monoclinic TlZnInBr4 (space group P2_1/m, No. 11) by r2SCAN+rVV10 -> electrons per atom (filled shells, Tl 6s) 2.0, band centre from the valence band top (filled shells, Tl 6s) -3.81 eV, electrons per atom (filled shells, Tl 6p) 0.8, electrons per atom (filled shells, Zn 3d) 10, band centre from the valence band top (filled shells, Zn 3d) -6.14 eV, electrons per atom (filled shells, In 5s) 2.0
monoclinic Y2Sc2BCl5 (space group C2/m, No. 12) by r²SCAN -> electrons per atom (filled shells, Y 4d) 1.9, band centre from the Fermi level (filled shells, Y 4d) -2.93 eV, electrons per atom (filled shells, Sc 3d) 1.7, band centre from the Fermi level (filled shells, Sc 3d) -2.79 eV, electrons per atom (filled shells, B 2p) 2.7, band centre from the Fermi level (filled shells, B 2p) -1.72 eV
tetragonal HfNb2Ga2 (space group P4/mbm, No. 127) by r²SCAN -> electrons per atom (filled shells, Hf 5d) 2.9, band centre from the Fermi level (filled shells, Hf 5d) -1.55 eV, electrons per atom (filled shells, Nb 4d) 4.3, band centre from the Fermi level (filled shells, Nb 4d) -1.68 eV, electrons per atom (filled shells, Ga 4s) 1.0, band centre from the Fermi level (filled shells, Ga 4s) -6.93 eV
monoclinic C8H22I4N2Pb (space group P2_1/c, No. 14) by r2SCAN+rVV10 -> electrons per atom (filled shells, N 2p) 3.8, band centre from the valence band top (filled shells, N 2p) -8.63 eV, electrons per atom (filled shells, H 1s) 0.7, band centre from the valence band top (filled shells, H 1s) -5.93 eV, electrons per atom (filled shells, Pb 6s) 2.0, band centre from the valence band top (filled shells, Pb 6s) -6.91 eV
RaLuAgS3 (space group C2/m) by r²SCAN -> electrons per atom (filled shells, Ag 4d) 9.9, band centre from the valence band top (filled shells, Ag 4d) -3.26 eV, electrons per atom (filled shells, Lu 5d) 1.8, electrons per atom (filled shells, Lu 4f) 14, band centre from the valence band top (filled shells, Lu 4f) -4.73 eV, electrons per atom (filled shells, S 3p) 5.0
cubic TiCoPtAl (space group F-43m, No. 216) by r²SCAN -> electrons per atom (filled shells, Al 3p) 2.7, band centre from the Fermi level (filled shells, Al 3p) -3.99 eV
Cs4Sc3NpSe8 (space group R-3m) by r2SCAN+rVV10 -> electrons per atom (filled shells, Se 4p) 4.9, band centre from the valence band top (filled shells, Se 4p) -2.95 eV
monoclinic CaSn3(P2O7)2 (space group P2_1/c, No. 14) by r²SCAN -> electrons per atom (filled shells, Sn 5s) 1.6, band centre from the valence band top (filled shells, Sn 5s) -4.32 eV, electrons per atom (filled shells, Sn 5p) 1.1, band centre from the valence band top (filled shells, Sn 5p) -4.39 eV, electrons per atom (filled shells, P 3p) 1.1, band centre from the valence band top (filled shells, P 3p) -6.59 eV
Rb5SrNbAs4 (space group Cc) by r2SCAN+rVV10 -> electrons per atom (filled shells, Rb 4p) 6.0, band centre from the valence band top (filled shells, Rb 4p) -11.84 eV, electrons per atom (filled shells, Nb 4d) 4.1, electrons per atom (filled shells, As 4s) 1.7, band centre from the valence band top (filled shells, As 4s) -9.19 eV, electrons per atom (filled shells, As 4p) 4.4
Y3Rh2AgIn3 (space group P-62m) by r²SCAN -> electrons per atom (filled shells, Y 4d) 2.0, band centre from the Fermi level (filled shells, Y 4d) -2.19 eV, electrons per atom (filled shells, Rh 4d) 8.5, band centre from the Fermi level (filled shells, Rh 4d) -2.13 eV, electrons per atom (filled shells, Ag 4d) 9.7, band centre from the Fermi level (filled shells, Ag 4d) -5.62 eV
monoclinic Ba2Pd6AlSn (space group C2/m, No. 12) by r²SCAN -> electrons per atom (filled shells, Ba 5p) 6.0, band centre from the Fermi level (filled shells, Ba 5p) -13.57 eV, electrons per atom (filled shells, Pd 4d) 9.5, band centre from the Fermi level (filled shells, Pd 4d) -2.80 eV, electrons per atom (filled shells, Al 3p) 2.2, band centre from the Fermi level (filled shells, Al 3p) -2.68 eV
Ba2Pd5As4 (space group Fmmm) by r²SCAN -> electrons per atom (filled shells, As 4p) 3.8, band centre from the Fermi level (filled shells, As 4p) -3.53 eV
monoclinic Ti3Zn4Ga2 (space group C2/m, No. 12) by r²SCAN -> electrons per atom (filled shells, Ga 4p) 3.2, band centre from the Fermi level (filled shells, Ga 4p) -3.15 eV
monoclinic Mg2Cu2SbAs (space group Pm, No. 6) by r²SCAN -> electrons per atom (filled shells, As 4s) 1.8, band centre from the Fermi level (filled shells, As 4s) -11.69 eV, electrons per atom (filled shells, As 4p) 4.5, band centre from the Fermi level (filled shells, As 4p) -3.82 eV
cubic Ni3CdN (space group Pm-3m, No. 221) by r²SCAN -> electrons per atom (filled shells, Ni 3d) 8.8, band centre from the Fermi level (filled shells, Ni 3d) -1.78 eV, electrons per atom (filled shells, Cd 4d) 10, band centre from the Fermi level (filled shells, Cd 4d) -9.24 eV, electrons per atom (filled shells, N 2p) 4.4, band centre from the Fermi level (filled shells, N 2p) -6.42 eV
Ti2RhPdCu2Al2 (space group P-4m2) by r²SCAN -> electrons per atom (filled shells, Cu 3d) 9.7, band centre from the Fermi level (filled shells, Cu 3d) -3.49 eV, electrons per atom (filled shells, Al 3p) 2.7, band centre from the Fermi level (filled shells, Al 3p) -3.34 eV